Simulation summary

compound, symmetry, method, average bond length from Ni to its 10 closest atoms [Å], average bond length from Pt to its 10 closest atoms [Å]
Ca4Ni3PtGa2 intermetallic, "Cm, no. 8", r²SCAN, 2.836, 2.863